Calculations on RbOsF6 (space group R-3, No. 148) (in the unit cell of KOsF6) with GW (G₀W₀@HSE06) yield a theoretical band gap of 6.38 eV.
With HSE03, we obtain for WCu2Al (space group P4mm, No. 99) a theoretical band gap of 0.00 eV.
With DFT-HSE06, we obtain for Pb4Zn2Se3Te3 (space group C2/m, No. 12) (pressurized to 1.5 GPa) a theoretical band gap of 0.63 eV.
Calculations on cubic double perovskite barium magnesium tungstate (structure from r2SCAN relaxation) with r2SCAN0 yield a theoretical band gap of 5.36 eV.
With r2SCAN0, we obtain for Sn2WMoS8 (space group P3m1, No. 156) (-1.5% axial strain along [1-100] at fixed cross-section) (remark: doubtful: the step to a band edge, which was taken from another method's bands, may not hold here) a theoretical band gap of 1.07 eV.
With TASK, we obtain for a (0001)-oriented surface of Ni2Sn3 (space group P63/mmc, No. 194) (film thickness 18.5 Å) a theoretical band gap of 0.00 eV.
Calculations on KAgHfS3 (space group Cmcm) with DFT-HSE06 yield a theoretical band gap of 1.90 eV.
With PBE+D3, we obtain for sodium lutetium sulfide (space group R-3m, No. 166) a theoretical band gap of 2.19 eV.
Calculations on Mo3Ga2 (space group P4/mbm, No. 127) (in the unit cell of Mo3Al2) with LAK yield a theoretical band gap of 0.00 eV.
With DFT-HSE06, we obtain for BaPtAl6 (space group P4/mmm, No. 123) a theoretical band gap of 0.00 eV.
Calculations on KBa4Sb3O (space group I4/mcm, No. 140) with G0W0 with spin-orbit coupling yield a theoretical band gap of 1.99 eV.
Calculations on V2Ir3 (space group Immm, No. 71) (pressurized to 12 GPa) with r2SCAN-L yield a theoretical band gap of 0.00 eV.
With DFT-HSE06, we obtain for Hg11Ga4As4Br16 (space group C2/m) a theoretical band gap of 1.99 eV.
With DFT-PBEsol, we obtain for MnCoSi (space group I4mm, No. 107) (in the unit cell of MnCoGe) a theoretical band gap of 0.00 eV.
With r2SCAN+U, we obtain for VSb2O5 (space group Pnma, No. 62) a theoretical band gap of 2.38 eV.
With HSE06+D3(BJ), we obtain for LuInTe3 (space group Cmc21, No. 36) a theoretical band gap of 1.43 eV.